r²SCAN+rVV10 predicts that CdSe(110) (F-43m) grown on AlSb(110) (F-43m) has an interface separation energy of 1.28 J m⁻², a shortest distance across the interface of 2.44 Å and an interfacial dipole shift of -0.00529 eV.

r²SCAN+rVV10 predicts that Te(10-10) (P3₁21) grown on GeSe(100) (Pnma) has an interface separation energy of 0.318 J m⁻², a shortest distance across the interface of 3.42 Å and an interfacial dipole shift of 0.0202 eV.